* BaPd2Sb2 (I4/mmm): r2SCAN+rVV10 unit cell volume 245.8 Å³, number of formula units Z 2
* Se7 Sr3 Zr2 (I4/mmm, #139): r²SCAN unit-cell volume (Z = 2) 701.5 Å³
* Cd3 Pd4 Sc1 (I4/mmm, #139): r²SCAN volume of the conventional unit cell 271.5 Å³, number of formula units Z 2
* carlinite (Tl2S): r2SCAN+rVV10 conventional cell volume (hexagonal axes, 81 atoms) 2337 Å³
* Cl1 La1 O1 (P4/nmm, #129): CHGNet 0.3.0+D3(BJ) (machine-learned potential) unit cell volume (Z = 2) 115.0 Å³
* Cu1 P1 S3 (C222, #21): HSEsol unit cell volume 378.8 Å³, number of formula units Z 4
* Ga3AlN4 (Pm): r2SCAN+rVV10 cell volume V (8 atoms) 88.56 Å³
* ScTaN2 (R3m): r²SCAN unit cell volume (hexagonal axes, Z = 3) 130.7 Å³